## SrGeTeO6 (space group P312), Te on Ge's site
r²SCAN with HSE06 band edges results
remark: further charges may be stable
number of unpaired spins in charge state +2: 0.00
number of unpaired spins in charge state +1: 1
number of unpaired spins in charge state 0: 0.00

## AsSe<sub>2</sub> (space group C2), Sb atom occupying a Se lattice site (Sb<sub>Se</sub>), Wyckoff position 4c at (0.03, 0.28, 0.93)
r²SCAN+rVV10 with HSE06 band edges results
number of unpaired spins in charge state +1: 0.00
number of unpaired spins in charge state 0: 1
number of unpaired spins in charge state -1: 0.00

## magnesium metaphosphate (space group C2/c), interstitial O (O<sub>i</sub>)
r²SCAN with HSE06 band edges results
number of unpaired spins in charge state +1: 1
number of unpaired spins in charge state 0: 0.00
number of unpaired spins in charge state -2: 0.00

## LiBa<sub>2</sub>ReN<sub>4</sub> (space group P2<sub>1</sub>/m), C atom occupying a N lattice site (C<sub>N</sub>), Wyckoff position 2e at (0.38, 0.25, 0.63)
r²SCAN with HSE06 band edges results
number of unpaired spins in charge state +3: 0.00
number of unpaired spins in charge state +1: 0.00
number of unpaired spins in charge state 0: 1
number of unpaired spins in charge state -1: 0.00

## Ba<sub>4</sub>Sn<sub>3</sub>O<sub>10</sub> (space group I4/mmm), vacant Ba site (Va<sub>Ba</sub>), Wyckoff position 4e at (0, 0, 0.3)
r²SCAN with HSE06 band edges results
remark: further charges may be stable
number of unpaired spins in charge state +2: 0.00
number of unpaired spins in charge state -1: 1
number of unpaired spins in charge state -2: 0.00

## bixbyite yttrium sesquioxide, Zn atom occupying an Y lattice site (Zn<sub>Y</sub>), on the 24d position, fractional coordinates 0.28, 0, 0.25
r²SCAN with HSE06 band edges results
number of unpaired spins in charge state +3: 2
number of unpaired spins in charge state 0: 1
number of unpaired spins in charge state -1: 0.00

## ordered Mg<sub>0.2</sub>Cd<sub>0.8</sub>S (space group R3m), N atom occupying a S lattice site (N<sub>S</sub>), 3a (0, 0, 0.35)
r²SCAN+rVV10 with HSE06 band edges results
remark: further charges may be stable
number of unpaired spins in charge state +2: 1
number of unpaired spins in charge state 0: 1
number of unpaired spins in charge state -1: 0.00

## magnesium germanium diarsenide (space group I-42d), Al atom occupying a Mg lattice site (Al<sub>Mg</sub>)
r²SCAN with HSE06 band edges results
remark: further charges may be stable
number of unpaired spins in charge state +1: 0.00
number of unpaired spins in charge state 0: 1

## tetragonal strontium magnesium tungstate, antisite Mg on the W sublattice (Mg<sub>W</sub>)
r²SCAN with HSE06 band edges results
remark: further charges may be stable
number of unpaired spins in charge state -2: 2
number of unpaired spins in charge state -3: 1
number of unpaired spins in charge state -4: 0.00

## aluminum orthotantalate (space group I4<sub>1</sub>md), antisite Ta on the Al sublattice (Ta<sub>Al</sub>)
r²SCAN with HSE06 band edges results
number of unpaired spins in charge state +2: 0.00
number of unpaired spins in charge state +1: 1
number of unpaired spins in charge state 0: 0.00
number of unpaired spins in charge state -1: 1
number of unpaired spins in charge state -2: 0.00